ZnPd2Ti3 [P4mm, No. 99] by PBEsol -> polycrystalline transverse sound velocity 2.464 km/s, θD from the mean sound velocity 334.0 K
PbSnGe2Si8 [P1, No. 1] by PBEsol (remark: doubtful: it relaxed to a cell whose proportions differ from the given one's by over 8%) -> polycrystalline transverse sound velocity 3.381 km/s, θD from the mean sound velocity 393.6 K
Lu3YS4Te2 [C2, No. 5] by r2SCAN -> polycrystalline transverse sound velocity 2.187 km/s, θD from the mean sound velocity 236.7 K
Al4Ag3CuMg4 [P2/m, No. 10] by SevenNet-0 (machine-learned potential) -> polycrystalline transverse sound velocity 2.163 km/s, θD from the mean sound velocity 277.2 K